According to r2SCAN, averaged at 300 K, over all directions, O5 Sr1 Zn4 (space group No. 186) has an average hole effective mass of 2.08 m_e.